When AuScGe in P63mc is calculated with PET-OMAD-S (machine-learned potential), the unit cell volume is 108.9 Å³ and the number of atoms in the cell is 6.

When SbOCl in P4/nmm is calculated with r²SCAN+D3(BJ), the conventional cell volume is 105.4 Å³, the number of atoms in the cell is 6 and the volume per atom is 17.57 Å³.

We ran MACE-MPA-0 (machine-learned potential) on SnPbS2 in R-3m and found that its volume of the conventional unit cell (hexagonal axes, Z = 3) is 314.1 Å³.

When Sr2TeI2 in R-3m is calculated with rVV10, the unit cell volume (hexagonal axes) is 629.7 Å³ and the number of formula units Z is 3.

We ran r2SCAN meta-GGA on CaY2CF4 in P-3m1 and found that its volume of the conventional unit cell (Z = 1) is 114.6 Å³.

When CuZnTe2 in P3m1 is calculated with DFT (PBEsol), the volume of the conventional unit cell is 103.4 Å³ and the number of formula units Z is 1.

When RhSe2 in Pnma is calculated with r2SCAN meta-GGA, the unit-cell volume is 471.8 Å³, the number of formula units Z is 8 and the volume per atom is 19.66 Å³.

When TiLi3KS4 in P-43m is calculated with r²SCAN+rVV10, the volume of the unit cell is 224.6 Å³, the number of formula units Z is 1 and the volume per atom is 24.96 Å³.

We ran r2SCAN meta-GGA on Ni5RhPt6 in Immm and found that its conventional cell volume is 321.6 Å³ and its number of atoms in the cell is 24.

We ran r²SCAN+rVV10 on SnPbS3 in Pnma and found that its conventional cell volume is 470.6 Å³ and its number of formula units Z is 4.

We ran r²SCAN+U on IrRhNiO6 in P-31c and found that its unit cell volume is 189.5 Å³, its number of atoms in the cell is 18 and its volume per atom is 10.53 Å³.

We ran SevenNet-l3i5 (machine-learned potential) on Mg4Ba4AsP3O2 in Amm2 and found that its volume of the unit cell (Z = 2) is 659.1 Å³ and its volume per atom is 23.54 Å³.

We ran r2SCAN meta-GGA on Ni4Fe in I4/m and found that its unit cell volume is 107.8 Å³ and its number of formula units Z is 2.

We ran PET-OMAD-S (machine-learned potential) on GaAl3In2P6 in Cm and found that its volume of the conventional unit cell is 531.3 Å³ and its number of formula units Z is 2.

When Ir2Sr in Fd-3m is calculated with DFT (PBEsol), the unit cell volume is 447.3 Å³ and the number of formula units Z is 8.

When ordered Ba0.5Sr0.5Bi3 in P4/mmm is calculated with MACE-MPA-0 (machine-learned potential), the volume of the conventional unit cell (8 atoms) is 269.2 Å³.